Calculated properties

Q: What does r²SCAN+rVV10 give for the 121Sb Mössbauer spectrum of Ba2CuSb2 [C2/m]?
A: The average isomer shift relative to InSb is 1.06 mm/s.

Q: What does r²SCAN+rVV10 give for K$_{4}$ThPu$_{3}$S$_{8}$ [R$\bar{3}$m, no. 166]?
A: The avg. Bader vol. (K) is 21.0 Å3, the avg. Bader vol. (Th) is 21.1 Å3, the avg. Bader vol. (Pu) is 21.5 Å3 and the avg. Bader vol. (S) is 33.1 Å3.

Q: What does r²SCAN+rVV10 give for Ca$_{6}$Sb$_{2}$AsP [P2$_{1}$/c, no. 14]?
A: The modulus of elasticity in shear is 21.3 GPa, the Young's modulus is 54.5 GPa, the Poisson's ratio is 0.28, the crystallographic density D$_{x}$ is 3.16 g cm⁻³, the hydrostatic bulk modulus is 41.0 GPa and the A^U is 0.16.

Q: What does r²SCAN+U shifted to the HSE06 gap give for ZnCoAs2O7 [P21/c]?
A: The static refractive index n(0) is 1.83, the electronic dielectric constant is 3.35, the n at 589 nm is 1.86, the long-wavelength Δn is 0.046, the Δn(589 nm) is 0.048 and the V-number is 37.

Task: estimate the r²SCAN+rVV10 result for Cs2KTl3Cl6 [C2/m].
Answer: energy above hull (E$_{hull}$) 38 meV/atom, crystal binding energy relative to isolated atoms 3.18 eV/atom, crystallographic density D$_{x}$ 4.66 g cm⁻³ and energy of formation including the spin-orbit interaction -1.688 eV/atom

Q: What does r2SCAN give for Hf4Ni3Pt [Pmm2]?
A: The interband imaginary permittivity ε″ at 0.5 eV is 59, the interband imaginary permittivity ε″ at 0.75 eV is 58, the interband imaginary permittivity ε″ at 1 eV is 45, the interband imaginary permittivity ε″ at 1.25 eV is 33, the interband imaginary permittivity ε″ at 1.5 eV is 27 and the interband imaginary permittivity ε″ at 2 eV is 17.

Task: estimate the HSE06 with spin–orbit coupling result for In0.3125Ga0.6875As0.8125Sb0.1875/AlAs0.5625Sb0.4375 on InP(001).
Answer: conduction band offset ΔE$_{c}$ (positive if lower in In$_{0.3125}$Ga$_{0.6875}$As$_{0.8125}$Sb$_{0.1875}$) 0.731 eV, valence band offset ΔE$_{v}$ (positive if lower in AlAs$_{0.5625}$Sb$_{0.4375}$) 0.308 eV, calculated energy gap of In$_{0.3125}$Ga$_{0.6875}$As$_{0.8125}$Sb$_{0.1875}$ 0.513 eV and calculated energy gap of AlAs$_{0.5625}$Sb$_{0.4375}$ 1.553 eV

Task: estimate the r2SCAN result for CaAg2Si2 [I4/mmm].
Answer: modulus of elasticity in shear 44.4 GPa, Young's modulus 113 GPa, Poisson's ratio 0.28, crystallographic density D$_{x}$ 5.43 g cm⁻³, hydrostatic bulk modulus 83.9 GPa and A^U 0.14

Q: What does r²SCAN+rVV10 give for amorphous As18Ge14Ga6Se62 (remark: a learned potential made the glass; its conductivities tend to be high)?
A: The minimum thermal conductivity at 300 K (Cahill-Pohl model) is 0.28 W/mK, the high-temperature amorphous limit of thermal conductivity (Cahill–Pohl) is 0.28 W/mK, the longitudinal sound velocity is 2.29 km/s and the transverse speed of sound is 1.25 km/s.

Q: What does r2SCAN give for Mg$_{3}$Pt$_{2}$ [Immm, no. 71]?
A: The calculated E$_{g}$ (with SOC) is 0.00 eV.

Q: What does r2SCAN give for Co2NiIr [I-4m2]?
A: The calculated energy band gap is 0.0 eV.

Q: What does r²SCAN with spin–orbit coupling give for hole transport in CdAl$_{4}$O$_{7}$ [C2/c, no. 15]?
A: The thermopower at 900 K for a doping level of 1e+18 cm⁻³ is 737 μV K⁻¹, the thermopower at 900 K for a doping level of 1e+19 cm⁻³ is 538 μV K⁻¹, the thermopower at 900 K for a doping level of 1e+20 cm⁻³ is 339 μV K⁻¹ and the thermopower at 900 K for a doping level of 1e+21 cm⁻³ is 130 μV K⁻¹.

Task: estimate the r2SCAN result for Sc$_{4}$Co$_{5}$Al [P4/mmm, no. 123].
Answer: average Bader charge of Sc 1.43 e, average Bader charge of Co -1.43 e and average Bader charge of Al 1.44 e

Q: What does r2SCAN give for EuFe$_{2}$Al$_{8}$ [Pbam, no. 55]?
A: The modulus of elasticity in shear is 70.4 GPa, the Young's modulus is 168 GPa, the Poisson's ratio is 0.19, the crystallographic density D$_{x}$ is 4.41 g cm⁻³, the hydrostatic bulk modulus is 91.3 GPa and the A^U is 0.07.

Q: What does PBE0-1/3 give for C2N2Te2Se [Pnma] (at 1 GPa)?
A: The calculated energy band gap is 3.1 eV.

Task: estimate the HSE06 result for Co$_{5}$AlCu [I4mm, no. 107].
Answer: density of states N(E) averaged over approximately E$_{F}$ ± 0.2 eV 0.357 states/eV per atom, spin polarization near the Fermi level -42.92 % and highest spin moment of any atom 2.003 Bohr magnetons

Task: estimate the PBEsol result for Ta3Os [Pm-3n] (+1.5% uniaxial strain along [110], other dimensions held).
Answer: density of states N(E) averaged over approximately E$_{F}$ ± 0.2 eV 0.589 states/eV per atom, E(ε) − E(0) 4.643 meV/atom and applied uniaxial stress (σ > 0 for tension) 5.912 GPa

Task: estimate the HSE06 result for MoNi$_{3}$Si$_{5}$ [P3m1, no. 156].
Answer: density of states N(E) averaged over approximately E$_{F}$ ± 0.2 eV 0.240 states/eV per atom

Task: estimate the r²SCAN+rVV10 with HSE06 band edges result for P6/mmm NbAu$_{2}$(11$\bar{2}$0) on top of P2$_{1}$/m Zn$_{3}$Mo$_{2}$O$_{9}$(001) (remark: this method failed a lab check: a barrier's change between two metals on one substrate).
Answer: Schottky barrier Φ$_{n}$ 1.63 eV and Schottky barrier Φ$_{p}$ 2.78 eV

Task: estimate the HSE06 result for the Sn 3d5/2 core level of CaSn(BO3)2 [R-3].
Answer: E$_{B}$ measured from E$_{VBM}$ 481.19 eV

Q: What does HSE06 give for HgNbBr$_{6}$ [C2/m, no. 12]?
A: The calculated energy band gap is 1.9 eV.

Q: What does r2SCAN give for GdMoC2 [Pnma]?
A: The ρ × λ (worst axis) is 30.5 ×10⁻¹⁶ Ω m².

Task: estimate the HSE06+D3, on the crystal relaxed again in that result for matlockite-type lead bromofluoride (remark: relaxed again to a c axis 7% shorter than its ground state's).
Answer: bulk modulus B$_{0}$ 50 GPa

Q: What does r2SCAN give for melt-quenched amorphous Co$_{62}$W$_{5}$B$_{33}$ (remark: a learned potential made the glass)?
A: The mass density ρ$_{m}$ is 8.88 g cm⁻³.